- HfTiF6 (space group Fm-3m): DFT (PBEsol) (remark: other calculations of this phase find no net moment) total magnetic moment 2.0 μB/formula unit
- SBr4 (space group P213): r²SCAN+rVV10 total magnetic moment 0.00 μB per formula unit
- Fe3Ge2Sb (space group P6/mmm): DFT (r2SCAN) total magnetic moment per formula unit 0.00 μB
- Nb2Co2GaSb (space group P-4m2): DFT (r2SCAN) total spin moment per formula unit 0.00 μB
- Zn3Be2O5 (space group P21/c): DFT (r2SCAN) total magnetic moment 0.00 μB/formula unit
- CsSrAu2Sb2 (space group P-3m1): r²SCAN+rVV10 net moment per formula unit 0.00 μB
- UPtGa (space group P-62m): PBEsol+SOC (remark: other calculations of this phase find no net moment) net moment per formula unit 1.68 μB
- K3Sr2As3 (space group I-42m): r²SCAN+rVV10 magnetic moment per formula unit 0.00 μB
- PtBi2 (space group P-3m1): r²SCAN+rVV10 magnetic moment per formula unit 0.00 μB
- Co4PdMn (space group Cm): hybrid DFT (HSE06) (remark: another spin order may be lower) net moment 11.58 μB/formula unit
- PdAu2O4 (space group I41/a): r²SCAN+rVV10 net magnetic moment 0.00 μB/formula unit
- CaMg8Hg3Zn4S16 (space group I-4m2): r²SCANh magnetic moment 0.00 μB/formula unit
- (H3O)I (space group R3m): r²SCAN+rVV10 M_tot per f.u. 0.00 Bohr magnetons
- MnRhGa (space group P3m1): DFT (r2SCAN) magnetic moment per formula unit 0.00 μB
- MnCo3 (space group P4/mmm): DFT (PBEsol) total magnetic moment per formula unit 8.12 μB
- Cu2CdGeSe2S2 (space group C2): DFT (r2SCAN) net magnetic moment 0.00 μB/formula unit